Simulation summary

With r2SCAN+U, we obtain for LiNiC3O6 (P-31m, No. 162) a cell volume V of 385.2 Å³ and a number of formula units Z of 2.

With LDA, we obtain for IrAl5 (Pmmm, No. 47) a cell volume V (Z = 1) of 87.80 Å³.

With PBEsol, we obtain for Zn2Sc2AlGaO8 (Pm, No. 6) a cell volume V of 154.4 Å³, a number of formula units Z of 1 and a volume per atom of 11.03 Å³.

Calculations on Sr(IO3)2 (P-3, No. 147) with r2SCAN+rVV10 yield a cell volume V of 143.2 Å³ and a number of atoms in the cell of 9.

With SG4, we obtain for AlNb2W3 (P2/m, No. 10) a cell volume V of 96.66 Å³ and a number of formula units Z of 1.

With r2SCAN+rVV10, we obtain for Sc2OCl (P3m1, No. 156) a cell volume V of 130.6 Å³ and a number of formula units Z of 2.

With r2SCAN+U, we obtain for Li11Mn5SbO18 (Fdd2, No. 43) a cell volume V of 2442 Å³ and a number of atoms in the cell of 280.

Calculations on AgInSnTe4 (I-4, No. 82) with PET-OMat-S (machine-learned potential) yield a cell volume V (Z = 2) of 505.5 Å³ and a volume per atom of 36.11 Å³.

Calculations on Ga2Te5 (I4/m, No. 87) with LDA yield a cell volume V of 419.4 Å³ and a number of atoms in the cell of 14.

Calculations on TaNbS4 (P-3m1) with HSE06+D3(BJ) yield a cell volume V (12 atoms) of 214.5 Å³.

With r²SCAN, we obtain for Ca2PdGa10 (I4/mmm) a cell volume V (Z = 2) of 498.7 Å³ and a volume per atom of 19.18 Å³.

Calculations on SrCuIn6 (P4/mmm) with r²SCAN yield a cell volume V of 206.2 Å³, a number of atoms in the cell of 8 and a volume per atom of 25.78 Å³.

With PBEsol, we obtain for FrHBr2 (C2/m, No. 12) a cell volume V of 261.8 Å³ and a number of atoms in the cell of 8.

Calculations on O'3-NaNiO2 (C2/m, No. 12) with r²SCAN yield a cell volume V of 78.16 Å³ and a number of atoms in the cell of 8.

With PBEsol, we obtain for La2RhPt3Sn4 (P-4m2, No. 115) a cell volume V of 220.0 Å³, a number of formula units Z of 1 and a volume per atom of 22.00 Å³.

With PBE, we obtain for In5GaSbPAs4 (Pm) a cell volume V of 349.9 Å³ and a number of formula units Z of 1.

Calculations on CaRh2GaGe (P4/nmm, No. 129) with r²SCAN yield a cell volume V (10 atoms) of 178.2 Å³ and a volume per atom of 17.82 Å³.

With optPBE-vdW, we obtain for Ag (R-3m) a cell volume V (hexagonal axes, 9 atoms) of 162.5 Å³.

With GFN1-xTB (tight binding), we obtain for Ga5AlN6 (P3m1) a cell volume V (12 atoms) of 154.3 Å³.

Calculations on Sn3SeTe2 (P3m1, No. 156) with r²SCAN yield a cell volume V (Z = 1) of 186.3 Å³.

Calculations on RbLi2SbBr6 (R-3) with r²SCAN yield a cell volume V (hexagonal axes) of 1038 Å³, a number of atoms in the cell of 30 and a volume per atom of 34.61 Å³.

Calculations on La5YAs6 (C2/m, No. 12) with r²SCAN yield a cell volume V (Z = 2) of 693.7 Å³.

Calculations on FePt15Sc16O56 (C2/m) with r²SCAN yield a cell volume V of 1911 Å³ and a number of atoms in the cell of 176.

Calculations on PtTe2 (P-3m1, No. 164) with rev-vdW-DF2 yield a cell volume V of 75.26 Å³ and a number of atoms in the cell of 3.